WMoO₆ (space group Pc) by a learned potential, harmonic, at constant volume, on a structure that the potential relaxed and DFT didn't → harmonic heat capacity at 298 K by a learned potential 143.2 J/(mol K)
LaRe₆Ge₂ (space group P4/mmm), element: Ge by a learned potential, harmonic, at constant volume, on a structure that the potential relaxed and DFT didn't → harmonic heat capacity at 298 K by a learned potential 213.3 J/(mol K)
ZrV₂H₄ (space group Fd-3m), element: H by a learned potential, harmonic, at constant volume, on a structure that the potential relaxed and DFT didn't → harmonic heat capacity at 298 K by a learned potential 77.0 J/(mol K)
PdAsS (space group P2₁3) by a learned potential, harmonic, at constant volume, on a structure that the potential relaxed and DFT didn't → harmonic heat capacity at 298 K by a learned potential 68.7 J/(mol K)
LaRu₄Sn₂ (space group I4/mcm), element: Sn by PET-MAD, harmonic, at constant volume, on a structure that the potential relaxed and DFT didn't → harmonic heat capacity at 298 K by a learned potential 167.3 J/(mol K)
Ti₂Ir₂SnAs (space group P-4m2), element: Sn by a learned potential, harmonic, at constant volume, on a structure that the potential relaxed and DFT didn't → harmonic heat capacity at 298 K by a learned potential 140.4 J/(mol K)
Li₂ZnO₂ (space group Cm) by a learned potential, harmonic, at constant volume, on a structure that the potential relaxed and DFT didn't → harmonic heat capacity at 298 K by a learned potential 91.5 J/(mol K)
SrMg₅Sn₃ (space group P4/mmm), element: Sr by a learned potential, harmonic, at constant volume, on a structure that the potential relaxed and DFT didn't → harmonic heat capacity at 298 K by a learned potential 214.2 J/(mol K)
Li₂MnF₄ (space group Aea2) by a learned potential, harmonic, at constant volume, on a structure that the potential relaxed and DFT didn't → harmonic heat capacity at 298 K by a learned potential 142.8 J/(mol K)
TiNbSn (space group Cmcm), element: Sn by a learned potential, harmonic, at constant volume, on a structure that the potential relaxed and DFT didn't → harmonic heat capacity at 298 K by a learned potential 70.2 J/(mol K)
Mg₂Ir₃Ge (space group P6₃/mmc) by a learned potential, harmonic, at constant volume, on a structure that the potential relaxed and DFT didn't → harmonic heat capacity at 298 K by a learned potential 141.6 J/(mol K)
HfRhSi (space group P-62m) by a learned potential, harmonic, at constant volume, on a structure that the potential relaxed and DFT didn't → harmonic heat capacity at 298 K by a learned potential 67.8 J/(mol K)
Sr2NdZn5 (space group Cmcm) by a learned potential, harmonic, at constant volume, on a structure that the potential relaxed and DFT didn't → harmonic heat capacity at 298 K by a learned potential 195.2 J/(mol K)
Y4O5Cl2 (space group R-3m) by PET-MAD, harmonic, at constant volume, on a structure that the potential relaxed and DFT didn't → harmonic heat capacity at 298 K by a learned potential 230 J/(mol K)
Na₃PO₄ (space group Ccc2) by a learned potential, harmonic, at constant volume, on a structure that the potential relaxed and DFT didn't → harmonic heat capacity at 298 K by a learned potential 146.4 J/(mol K); vs expt.: Na3PO4 (tetragonal, P-421c): heat capacity = 153.47 J/(mol K) (298 K)
K2LiCuSi4 (space group Ama2) by a learned potential, harmonic, at constant volume, on a structure that the potential relaxed and DFT didn't → harmonic heat capacity at 298 K by a learned potential 180.0 J/(mol K)
TiAl3-type Pd₃Tl (space group I4/mmm) by a learned potential, harmonic, at constant volume, on a structure that the potential relaxed and DFT didn't → harmonic heat capacity at 298 K by a learned potential 96.4 J/(mol K)
NaCa₂N (space group R-3m) by a learned potential, harmonic, at constant volume, on a structure that the potential relaxed and DFT didn't → harmonic heat capacity at 298 K by a learned potential 90.0 J/(mol K)
Cs₂Rh₃Nb₃Te₁₂ (space group P1), element: Cs by a learned potential, harmonic, at constant volume, on a structure that the potential relaxed and DFT didn't → harmonic heat capacity at 298 K by a learned potential 478 J/(mol K)
K₂O₂ (space group Immm) by a learned potential, harmonic, at constant volume, on a structure that the potential relaxed and DFT didn't → harmonic heat capacity at 298 K by a learned potential 87.6 J/(mol K); vs expt.: K2O2 (Cmce): heat capacity = 99 J/(mol K) (298 K)
Ca2B6O11 (space group P21/c), element: Ca by a learned potential, harmonic, at constant volume, on a structure that the potential relaxed and DFT didn't → harmonic heat capacity at 298 K by a learned potential 247 J/(mol K)
LiSb₅S₈ (space group P-1) by a learned potential, harmonic, at constant volume, on a structure that the potential relaxed and DFT didn't → harmonic heat capacity at 298 K by a learned potential 322 J/(mol K)
ErPdB₄ (space group I4/mmm) by a learned potential, harmonic, at constant volume, on a structure that the potential relaxed and DFT didn't → harmonic heat capacity at 298 K by a learned potential 101.4 J/(mol K)
Zr₈Ti₂Sb₇ (space group P-31m) by a learned potential, harmonic, at constant volume, on a structure that the potential relaxed and DFT didn't → harmonic heat capacity at 298 K by a learned potential 401 J/(mol K)
YRu (space group Pm-3m) by a learned potential, harmonic, at constant volume, on a structure that the potential relaxed and DFT didn't → harmonic heat capacity at 298 K by a learned potential 48.0 J/(mol K)
tetragonal TlInSe2 (space group I4/mcm), element: Tl by a learned potential, harmonic, at constant volume, on a structure that the potential relaxed and DFT didn't → harmonic heat capacity at 298 K by a learned potential 96.8 J/(mol K)
Bi₂O₂S (space group P-3) by a learned potential, harmonic, at constant volume, on a structure that the potential relaxed and DFT didn't → harmonic heat capacity at 298 K by a learned potential 111.0 J/(mol K)
IrZn₂ (space group Cmcm), element: Zn by a learned potential, harmonic, at constant volume, on a structure that the potential relaxed and DFT didn't → harmonic heat capacity at 298 K by a learned potential 71.1 J/(mol K)
Cs₃RbCu₃Cd₅Sb₁₅ (space group R3), element: Cs by a learned potential, harmonic, at constant volume, on a structure that the potential relaxed and DFT didn't → harmonic heat capacity at 298 K by a learned potential 656 J/(mol K)
LaTc₂Ga₂B (space group P4/mmm), at: A by a learned potential, harmonic, at constant volume, on a structure that the potential relaxed and DFT didn't → harmonic heat capacity at 298 K by a learned potential 131.4 J/(mol K)
Ag₄TeS₇ (space group R3) by a learned potential, harmonic, at constant volume, on a structure that the potential relaxed and DFT didn't → harmonic heat capacity at 298 K by a learned potential 276 J/(mol K)
SrCaHg₂O₄ (space group R-3m) by a learned potential, harmonic, at constant volume, on a structure that the potential relaxed and DFT didn't → harmonic heat capacity at 298 K by a learned potential 167.2 J/(mol K)